Computed values

1. Sc2(SeO3)2(SeO4) in P21/c, #14, selenium vacancy defect, 4e site (0.29, 0.1, 0.05): r2SCAN with HSE06 band edges unpaired electrons (charge +2) 0.00, unpaired electrons (charge +1) 1, unpaired electrons (charge 0) 0.00, unpaired electrons (charge -1) 1, unpaired electrons (charge -2) 0.00
2. RbLi2BO3 in Pnma, (010) surface: r2SCAN+rVV10 surface energy 0.61 J/m2
3. Ba3In2O5Te in P4/mmm, #123, positive charge carriers (holes): HSE06 with spin–orbit coupling Seebeck coefficient at 600 K (doping 1e+18 per cm³) 170 μV/K, Seebeck coefficient at 600 K (doping 1e+19 per cm³) 369 μV/K, Seebeck coefficient at 600 K (doping 1e+20 per cm³) 194 μV/K, Seebeck coefficient at 600 K (doping 1e+21 per cm³) 105 μV/K
4. Sr2Pd6ZnSi in C2/m: r²SCAN absorption of a small sphere in water (400 to 700 nm) 18 μm²/μm³, absorption of a small sphere in water (700 to 1350 nm) 7.3 μm²/μm³
5. ordered Sn0.75Si0.25O2 in C222, #21: HSE06 transverse speed of sound in a polycrystal 3.463 km/s, elastic Debye temperature 503.1 K
6. ZrCu4Ag in F-43m, #216, Sn as a dilute alloying solute: r²SCAN (remark: it replaces Ag; with a chemical potential of -0.14 eV for the replaced atom) heat of solution from its element -0.39 eV
7. Ca4Au2SbP in P2/m: EV93 theoretical band gap 0.00 eV
8. MgAl10O16 in R3m, #160, positive charge carriers (holes): r2SCAN with spin–orbit coupling (remark: The holes are so heavy that they may hop rather than move in bands, which the calculation assumes) Seebeck coefficient at 300 K (doping 1e+18 per cm³) 743 μV/K, Seebeck coefficient at 300 K (doping 1e+19 per cm³) 544 μV/K, Seebeck coefficient at 300 K (doping 1e+20 per cm³) 346 μV/K, Seebeck coefficient at 300 K (doping 1e+21 per cm³) 150 μV/K
9. Ca2Rh12Si7 in P-6, #174: r²SCAN shear modulus 78 GPa, Young's modulus 207 GPa
10. TiSiC2 in P63mc: PET-OMAD-S (machine-learned potential) energy of formation -0.09 eV/atom
11. RbIF6 in R-3, #148: r²SCAN field gradient Vzz (Rb) 3.01 ×10²¹ V/m², field gradient's asymmetry (Rb) 0.00, quadrupole coupling size (Rb) 9.72 MHz, highest NQR line (Rb) 4.86 MHz, field gradient Vzz (I) -0.185 ×10²¹ V/m², field gradient's asymmetry (I) 0.00
12. Sr2Ag6Zn3 in R-3c, #167: r²SCAN permittivity at 633 nm (ε1) -14, permittivity at 633 nm (ε2) 13